DFT results

Compound, Symmetry, Functional, Result
CaTe2F10, C2/c, r2SCAN+rVV10, hole mass (at 26° from [101]) 3.6 m_e; hole mass (along b) 5.3 m_e; hole mass (at 6° from [10−1]) 9.6 m_e
AcNiIrO6, P312, r2SCAN+U, hole mass (in the ab plane) 11 m_e; hole mass (along c) 3.3 m_e
Sr₂PrPaBi₄, "P2/m, no. 10", r2SCAN+rVV10, hole mass (at 11° from [101]) 0.19 m_e; hole mass (along b) 0.40 m_e; hole mass (at 10° from [10−1]) 2.2 m_e
ZnP₄, "P4₁2₁2, no. 92", r2SCAN meta-GGA, hole mass (in the ab plane) 1.0 m_e; hole mass (along c) 1.0 m_e
Pb₂V₃O₉, "P1, no. 1", r2SCAN+U, hole mass (at 6° from [101]) 13 m_e; hole mass (at 26° from [11−1]) 43 m_e
Na₅Ni₂(CO₃)₂(PO₄)₂, "Pm, no. 6", r2SCAN+U, hole mass (at 3° from [101]) 16 m_e; hole mass (at 28° from [10−1]) 37 m_e
SrPuRuO₆, "P3̄1c, no. 163", r2SCAN meta-GGA, hole mass (in the ab plane) 23 m_e; hole mass (along c) 39 m_e
BaMn(CO3)F2, P63/m, r2SCAN+U, hole mass (in the ab plane) 33 m_e
FeSbO4, I-4m2, r2SCAN+U, hole mass (in the ab plane) 5.8 m_e; hole mass (along c) 6.2 m_e
Cs₂KLiSe₂, "Ibam, no. 72", r2SCAN+rVV10, hole mass (along c) 0.84 m_e; hole mass (along a) 7.3 m_e; hole mass (along b) 9.1 m_e
Rb3TiSe3, C2/m, r2SCAN+rVV10, hole mass (at 5° from the normal to the ab plane) 13 m_e; hole mass (at 5° from a) 42 m_e
Na₄CeO₄, "C2/m, no. 12", r2SCAN meta-GGA, hole mass (at 23° from [101]) 2.3 m_e; hole mass (along [10−1]) 15 m_e; hole mass (along b) 36 m_e
K₃NdY₂Se₆, "C2/m, no. 12", r2SCAN+rVV10, hole mass (along a) 0.53 m_e; hole mass (along b) 0.53 m_e; hole mass (normal to the ab plane) 2.9 m_e
Tl2PbSiTe4, I-42m, r2SCAN+rVV10, hole mass (in the ab plane) 1.0 m_e; hole mass (along c) 0.45 m_e
NbB5O10, P21/c, r2SCAN meta-GGA, hole mass (at 4° from c) 18 m_e; hole mass (along b) 18 m_e
KNb2PS10, Pca21, r2SCAN+rVV10, hole mass (along c) 1.5 m_e; hole mass (along a) 2.6 m_e; hole mass (along b) 24 m_e
Ag2PbZrF8, Pmmm, r2SCAN meta-GGA, hole mass (along b) 7.6 m_e
BaLa2F8, P4/mmm, r2SCAN meta-GGA, hole mass (in the ab plane) 2.8 m_e
CsSrIrCl6, P312, r2SCAN+rVV10, hole mass (in the ab plane) 11 m_e; hole mass (along c) 14 m_e
NaUI₄Br₂, "C2, no. 5", r2SCAN+U, hole mass (at 3° from [101]) 1.4 m_e; hole mass (along b) 4.9 m_e; hole mass (at 2° from [10−1]) 8.8 m_e
CaAg2TiF8, P2/m, r2SCAN meta-GGA, hole mass (along b) 5.0 m_e; hole mass (at 2° from [101]) 6.4 m_e
K₂Hg(SO₄)₂, "R3̄m, no. 166", r2SCAN meta-GGA, hole mass (in the ab plane) 3.5 m_e; hole mass (along c) 7.5 m_e
LiRuCl6, C2/m, r2SCAN+rVV10, hole mass (at 5° from [101]) 0.95 m_e; hole mass (at 4° from [10−1]) 1.1 m_e
KCo₂ScCl₈, "C2/m, no. 12", r2SCAN+U+rVV10, hole mass (along b) 7.0 m_e; hole mass (along c) 12 m_e
CsNaBr₂, "P4/nmm, no. 129", r2SCAN+rVV10, hole mass (in the ab plane) 0.96 m_e
Rb₂Ag₂ZrSeS₃, "P1, no. 1", r2SCAN+rVV10, hole mass (at 14° from [110]) 0.59 m_e; hole mass (at 14° from [1−10]) 0.71 m_e; hole mass (normal to the ab plane) 12 m_e
magnesite (MgCO₃), "R3̄c, no. 167", r2SCAN meta-GGA, hole mass (in the ab plane) 2.3 m_e
AgMnP₂O₇, "P2₁/c, no. 14", r2SCAN+U, hole mass (at 15° from a) 2.2 m_e; hole mass (along b) 5.7 m_e; hole mass (at 15° from the normal to the ab plane) 10 m_e
C₁₂H₈IN₃, "P1̄, no. 2", r2SCAN+rVV10, hole mass (at 8° from [011]) 4.2 m_e; hole mass (at 16° from [01−1]) 8.7 m_e
PrSiP3, Pna21, r2SCAN meta-GGA, hole mass (along a) 0.37 m_e; hole mass (along c) 0.79 m_e; hole mass (along b) 1.2 m_e
C₈H₂₄Cl₂N₂Si₄, "P2₁/c, no. 14", r2SCAN+rVV10, hole mass (at 4° from a) 3.4 m_e; hole mass (at 4° from the normal to the ab plane) 18 m_e; hole mass (along b) 22 m_e
RhPCl2, P3m1, r2SCAN+rVV10, hole mass (in the ab plane) 2.2 m_e; hole mass (along c) 2.4 m_e